{"formula": "L21 CeCu2In", "xc": "r²SCAN", "vibrational entropy S_vib at T = 50 K [J/(mol K)]": 28.0, "vibrational entropy S_vib at T = 100 K [J/(mol K)]": 74.8, "vibrational entropy S_vib at T = 200 K [J/(mol K)]": 136.8, "vibrational entropy S_vib at T = 298 K [J/(mol K)]": 175.2, "vibrational entropy S_vib at T = 600 K [J/(mol K)]": 244.4, "vibrational entropy S_vib at T = 1000 K [J/(mol K)]": 294.8}
{"formula": "intermetallic Sc2Pd3Ag4", "sg": "C2/m", "xc": "r²SCAN", "energy above the convex hull [meV/atom]": 59, "cohesive energy [eV/atom]": 4.00, "N(E_F) [per eV per atom]": 0.49, "band-structure Sommerfeld coefficient γ_band [mJ/(mol K²)]": 10.44, "density ρ [g/cm^3]": 9.17}